Calculated properties

Crystal & Space group & Method & Result \\
\hline
Cd5Zn3Se4Te4 & R3m & MACE-MPA-0 (machine-learned potential) & unit-cell volume (hexagonal axes, 48 atoms) 1484 Å³ \\
rock-salt YSb & Fm-3m & PBE0 & unit-cell volume (Z = 4) 237.7 Å³; volume per atom 29.71 Å³ \\
ilmenite-type silver antimonate & - & DFT-r2SCAN & unit-cell volume (hexagonal axes) 414.6 Å³; number of formula units Z 6 \\
Co & Fm-3m & DFT-r2SCAN & unit-cell volume (4 atoms) 43.25 Å³ \\
YMg$_3$Ni$_7$Rh & No. 160 & DFT-r2SCAN & unit-cell volume (hexagonal axes, Z = 3) 495.0 Å³ \\
B2 HfCo & Pm-3m & PW91 & unit-cell volume (Z = 1) 31.67 Å³ \\
mercury(II) oxide & No. 63 & r2SCAN+rVV10 & unit-cell volume 130.6 Å³; number of atoms in the cell 8; volume per atom 16.33 Å³ \\
Au$_2$PdIn & No. 156 & DFT (LDA) & unit-cell volume (4 atoms) 68.46 Å³; volume per atom 17.11 Å³ \\
Zr$_4$Fe$_2$Pt$_2$Bi$_3$Sb & No. 5 & DFT-HSE06 & unit-cell volume 496.4 Å³; number of atoms in the cell 24 \\
CoZrO$_3$ & No. 148 & MACE-MPA-0 (machine-learned potential) & unit-cell volume (hexagonal axes) 362.4 Å³; number of formula units Z 6; volume per atom 12.08 Å³ \\
CdMn$_2$Te$_3$ & No. 156 & MACE-MPA-0 (machine-learned potential) & unit-cell volume 313.6 Å³; number of formula units Z 2 \\
CdMgBr$_2$I$_2$ & No. 25 & PET-OMat-S+D3(BJ) (machine-learned potential) & unit-cell volume 215.5 Å³; number of atoms in the cell 6 \\
TaW3S8 & Imm2 & DFT (LDA) & unit-cell volume (24 atoms) 410.9 Å³ \\
AcIr2Al5 & Immm & r2SCAN+rVV10 & unit-cell volume (Z = 2) 303.5 Å³ \\
SrCu$_4$O$_3$ & No. 47 & DFT-r2SCAN & unit-cell volume (24 atoms) 303.4 Å³ \\
boron nitride & No. 42 & vdW-DF-cx & unit-cell volume (Z = 4) 69.81 Å³ \\